DFT results

- lithium zinc orthophosphate [I4̄, no. 82]: HSE06 hybrid DFT volume of the conventional unit cell 167.6 Å³, number of formula units Z 2
- SrAuCuSi2 [I-4m2]: HSE06 hybrid DFT unit cell volume (Z = 2) 186.8 Å³
- lithium metathioborate [P3m1, no. 156]: SevenNet-l3i5 (machine-learned potential) cell volume V 60.18 Å³, number of formula units Z 1
- TaAg₃SSe₃ [R3m, no. 160]: DFT (PBEsol) cell volume (hexagonal axes, Z = 3) 669.1 Å³
- AlW₃Nb₄ [Pmmm, no. 47]: HSE06 hybrid DFT unit cell volume (8 atoms) 133.6 Å³
- YZnIn5 [P4/mmm]: optB88-vdW cell volume (7 atoms) 175.2 Å³, volume per atom 25.02 Å³
- NH₄Cl·NH₃ [Pca2₁, no. 29]: r2SCAN+rVV10 unit cell volume (Z = 4) 500.4 Å³
- CdB₂S₄ [I4̄, no. 82]: DFT (PBE) unit-cell volume 243.5 Å³, number of atoms in the cell 14